crystal  space group  functional  result
Bi  C2/m  GGA-PBEsol  unit-cell volume 129.2 Å³; number of atoms in the cell 4; volume per atom 32.31 Å³
Ti2TaCu6Pt3  Pmm2  r²SCAN  volume of the conventional unit cell 166.4 Å³; number of formula units Z 1
LiMnP  R-3m  r²SCAN  unit cell volume (hexagonal axes, Z = 6) 293.6 Å³
α-MnMoO4  C2/m  revPBE  conventional cell volume (48 atoms) 722.4 Å³; volume per atom 15.05 Å³
HfNbV4  F-43m  HSE12s  volume of the unit cell (24 atoms) 367.2 Å³; volume per atom 15.30 Å³
CdHgTe2  P3m1  PBE+D3  cell volume V 141.3 Å³; number of atoms in the cell 4
LaPtSi3  P4/nmm  r²SCAN  volume of the conventional unit cell (10 atoms) 182.8 Å³
Mg2GeCuO4  R3m  SevenNet-l3i5 (machine-learned potential)  unit cell volume (hexagonal axes) 252.9 Å³; number of atoms in the cell 24; volume per atom 10.54 Å³
Cs2K3AuO2Te  P-4m2  r²SCAN  conventional cell volume 305.3 Å³; number of formula units Z 1; volume per atom 33.93 Å³
Mn3InN  Pm-3m  GGA-PBEsol  cell volume 56.85 Å³; number of atoms in the cell 5; volume per atom 11.37 Å³
PbSi3C2Ge2  P3m1  PET-MAD-S 1.6 (machine-learned potential)  cell volume V (8 atoms) 141.5 Å³
ZrSc2Ir6Co3  C2/m  GGA-PBEsol  cell volume V (Z = 2) 337.8 Å³
Na  Im-3m  AM05  unit cell volume (2 atoms) 72.69 Å³
Y4Ga2Si5  P2/m  r²SCAN  conventional cell volume (Z = 1) 221.6 Å³
Sb2S2Te  I4/mmm  GGA-PBE  cell volume 262.3 Å³; number of formula units Z 2
Ti2MoWGe4Si4  C222  PET-MAD-S 1.6 (machine-learned potential)  unit cell volume (24 atoms) 344.3 Å³
MgPdI6  P312  optB86b-vdW  unit-cell volume (Z = 1) 286.2 Å³
MgHgSe2  C2/m  GGA-PBEsol  volume of the unit cell 193.1 Å³; number of atoms in the cell 8
Sn2STe  Cm  LDA  unit-cell volume 213.2 Å³; number of formula units Z 2; volume per atom 26.65 Å³
manganese aluminum germanide  I4mm  BEEF-vdW  volume of the conventional unit cell 78.93 Å³; number of atoms in the cell 6; volume per atom 13.15 Å³
In2PbMnCl6  R-3  r²SCAN  volume of the conventional unit cell (hexagonal axes, Z = 3) 873.3 Å³
Y2CuZnBi2O2  P-4m2  LDA  volume of the unit cell (Z = 1) 150.7 Å³
ditungsten carbide  Pnnm  HSE  unit-cell volume (6 atoms) 73.78 Å³
Zn2SeTe  R3m  LDA  volume of the unit cell (hexagonal axes) 301.1 Å³; number of atoms in the cell 12; volume per atom 25.09 Å³